First-principles data

crystal	space group	case	theory	result
Sr4Ga10Sn13	I-43m	element: Sr	a learned potential, harmonic, on a structure that the potential relaxed and DFT didn't	first phononic band gap edge ratio from a machine-learned interatomic potential (upper/lower, 1 when there is no gap) 1.05; zero-point energy from a machine-learned potential 21.5 meV per atom; vibrational entropy at 298 K by a learned potential 1223 J/(mol K); average vibrational frequency of Sr from a machine-learning potential 45 cm^-1; √⟨u²⟩ per Cartesian direction for Sr at T = 298 K (machine-learned force field) 0.259 Å
Ca₃YRh₈	R3m	-	DFT (r2SCAN)	energy above the ground-state hull 0.0 meV per atom; E_coh per atom 5.03 eV/atom; N(EF) 0.92 per eV per atom; γ_bare 25.9 mJ/(mol K²); density ρ 8.13 g/cm³
Ba2AuIn3Al4	P-4m2	-	DFT (r2SCAN)	energy above the ground-state hull 89 meV per atom; E_coh per atom 3.33 eV/atom; N(EF) 0.34 per eV per atom; γ_bare 7.9 mJ/(mol K²); density ρ 6.01 g/cm³; formation energy with SOC -0.427 eV/atom
Sr₂Pd₆Sn	C2/m	-	DFT (r2SCAN)	energy above the ground-state hull 35 meV per atom; E_coh per atom 4.09 eV/atom; N(EF) 0.27 per eV per atom; γ_bare 5.67 mJ/(mol K²); density ρ 8.54 g/cm³; formation energy with SOC -0.594 eV/atom
La2Co4Bi3As	Amm2	-	PBEsol+DMFT	Sommerfeld parameter γ 67.14 mJ/(mol K²)
Ca₄Ga₅As	P3̄m1	-	PET-MAD, harmonic, at constant volume, on a structure that the potential relaxed and DFT didn't	MLIP harmonic CV(298 K) 238 J/(mol K)
PrScO3	Pnma	element: O	harmonic phonons in HSE06 (as a correction to r²SCAN's)	upper-to-lower edge frequency ratio of the lowest phonon band gap (HSE06, 1 if no gap) 1.02; zero-point vibrational energy calculated with HSE06 60.4 meV per atom; vibrational entropy at 298 K (HSE06) 102.0 J/(mol K); isochoric phonon heat capacity at 298 K (harmonic, HSE06 hybrid functional) 99.5 J/(mol K); centroid of the O partial phonon DOS (HSE06) 395 cm^-1; ⟨F⟩_O (HSE06) 166 N/m
Y₆Cu₅Au	Cmmm	-	DFT (r2SCAN)	energy above the ground-state hull 23 meV per atom; E_coh per atom 4.31 eV/atom; N(EF) 0.53 per eV per atom; γ_bare 15.1 mJ/(mol K²); density ρ 6.84 g/cm³; formation energy with SOC -0.346 eV/atom
MnGa₂	P4/mmm	-	r²SCAN, harmonic, at constant volume	constant-volume heat capacity at 298 K (r2SCAN, harmonic approximation) 71.1 J/(mol K)
Co₂Pd₃Pt	C2/m	-	DFT (r2SCAN)	energy above the ground-state hull 42 meV per atom; E_coh per atom 4.60 eV/atom; N(EF) 0.78 per eV per atom; γ_bare 10.98 mJ/(mol K²); density ρ 12.62 g/cm³; formation energy with SOC -0.024 eV/atom
Sr₃Zn₂Si₃	Cmcm	-	DFT (r2SCAN)	energy above the ground-state hull 81 meV per atom; E_coh per atom 3.24 eV/atom; N(EF) 0.50 per eV per atom; γ_bare 9.52 mJ/(mol K²); density ρ 3.99 g/cm³
Nb₄Mn₅Al	P4/mmm	-	PBEsol+DMFT	Sommerfeld parameter γ 35.03 mJ/(mol K²)
Cs3CePa3Se8	R-3m	-	r²SCAN+rVV10	energy above the ground-state hull 39 meV per atom; E_coh per atom 4.94 eV/atom; N(EF) 0.51 per eV per atom; γ_bare 17.8 mJ/(mol K²); density ρ 5.88 g/cm³; formation energy with SOC -1.677 eV/atom
La2Rh2Bi	P4/mbm	-	PBEsol+DMFT	Sommerfeld parameter γ 9.060 mJ/(mol K²)
SrCuAs	P6₃/mmc	-	DFT (r2SCAN)	300 K volume 22.62 Å^3/atom; ρ(300 K) 5.53 g/cm³; static bulk modulus B0 62 GPa; bulk modulus K at T = 0 K 61 GPa; bulk modulus K at T = 300 K 59 GPa; Cp at 300 K 73.5 J/(mol K)
ScMgAuHg	F4̄3m	-	DFT (r2SCAN)	energy above the ground-state hull 5 meV per atom; E_coh per atom 3.01 eV/atom; N(EF) 0.53 per eV per atom; γ_bare 5.00 mJ/(mol K²); density ρ 10.01 g/cm³; formation energy with SOC -0.647 eV/atom
V₃N₂	R3̄c	-	PBEsol, harmonic, at constant volume	harmonic Cv(298 K) from PBEsol 90.5 J/(mol K)
Ta₃Te₄	C2/m	-	DFT (r2SCAN)	energy above the ground-state hull 140 meV per atom; E_coh per atom 4.97 eV/atom; N(EF) 0.47 per eV per atom; γ_bare 7.70 mJ/(mol K²); density ρ 10.35 g/cm³; formation energy with SOC -0.259 eV/atom
Ti₂VPtN	P4/mmm	-1% biaxial strain in the (110) plane	PBEsol+DMFT	Sommerfeld parameter γ 10.745 mJ/(mol K²)
Ag₆NbF₁₂	R3̄	-	DFT (r2SCAN)	energy above the ground-state hull 39 meV per atom; E_coh per atom 3.67 eV/atom; N(EF) 0.35 per eV per atom; γ_bare 16.0 mJ/(mol K²); density ρ 5.34 g/cm³
RuPdAs₆	Pn3̄	-	r²SCAN, harmonic, at constant volume	constant-volume heat capacity at 298 K (r2SCAN, harmonic approximation) 184.8 J/(mol K)
KCu₂(SO₄)₂(OH)₂	C2/m	-	DFT (r2SCAN)	phonon contribution to the entropy (T = 50 K) 29 J/(mol K); phonon contribution to the entropy (T = 100 K) 90 J/(mol K); phonon contribution to the entropy (T = 200 K) 204 J/(mol K); phonon contribution to the entropy (T = 298 K) 299 J/(mol K); phonon contribution to the entropy (T = 600 K) 518 J/(mol K); phonon contribution to the entropy (T = 1000 K) 709 J/(mol K)
MgCu₂WN₄	I4̄2m	-1.5% uniaxial strain along [100]	PBEsol+DMFT	Sommerfeld parameter γ 9.696 mJ/(mol K²)
Ga₃F₈	C2/c	-	r²SCAN, harmonic	r2SCAN ratio of the top to the bottom of the first phonon gap (1 if gapless) 1; r2SCAN ZPE 55.4 meV per atom; vibrational entropy S_vib at 298 K (r2SCAN) 250 J/(mol K)
ScNiGa₅	P4/mmm	-	PBEsol+DMFT	Sommerfeld parameter γ 5.873 mJ/(mol K²)
C15 TaV₂	Fd3̄m	-	PBEsol+DMFT	Sommerfeld parameter γ 17.571 mJ/(mol K²)
GaSc₂Al₃N₆	P3m1	-	PET-OMAD-S (machine-learned potential)	lowest zone-center optical phonon frequency (negative if imaginary) 107.3 cm^-1; mean linear expansion coefficient α at 300 K 9.601 ppm/°C; thermodynamic Grüneisen parameter γth at 300 K 2.012; isobaric heat capacity at 300 K 223.2 J/(mol K); S_298.15 183.4 J/(mol K)
La2AuGe	P21/m	-	DFT (r2SCAN)	energy above the ground-state hull 49 meV per atom; E_coh per atom 4.69 eV/atom; N(EF) 0.70 per eV per atom; γ_bare 6.60 mJ/(mol K²); density ρ 8.14 g/cm³; formation energy with SOC -0.910 eV/atom
RaMgAs₂	Fmm2	-	r²SCAN+rVV10	energy above the ground-state hull 40 meV per atom; E_coh per atom 3.38 eV/atom; N(EF) 0.06 per eV per atom; γ_bare 0.60 mJ/(mol K²); density ρ 5.84 g/cm³; formation energy with SOC -0.978 eV/atom
MgAg₂Au₉	P4/mmm	-	DFT (r2SCAN)	energy above the ground-state hull 1 meV per atom; E_coh per atom 3.36 eV/atom; N(EF) 0.27 per eV per atom; γ_bare 7.6 mJ/(mol K²); density ρ 16.04 g/cm³; formation energy with SOC -0.177 eV/atom
LuNi₄Ge	F4̄3m	on the lattice of LuNi4Sn	PBEsol+DMFT	Sommerfeld parameter γ 16.290 mJ/(mol K²)
LaMgAg₂	R3̄m	-	DFT (r2SCAN)	energy above the ground-state hull 9 meV per atom; E_coh per atom 3.11 eV/atom; N(EF) 0.81 per eV per atom; γ_bare 7.64 mJ/(mol K²); density ρ 6.54 g/cm³